Computed values

AMSET without the carriers' screening of phonons (r²SCAN's bands fitted to HSE06's, with spin-orbit coupling) predicts that Zn2TeSe [R3m] has an n-type carrier mobility at 900 K computed with AMSET of 93 cm²/(V s), a S (AMSET, ne = 10¹⁹ cm⁻³, T = 900 K) of -209 μV K⁻¹, a second-best-axis μn at 900 K computed with AMSET of 98 cm²/(V s), an inverse electron lifetime due to polar phonons in the impurity-free crystal at 900 K of 100.4 per ps, a ratio of POP to total scattering rate for electrons in the pristine crystal at T = 900 K of 95 % and a σ (AMSET, ne = 10¹⁹ cm⁻³, T = 900 K) of 122 S/cm.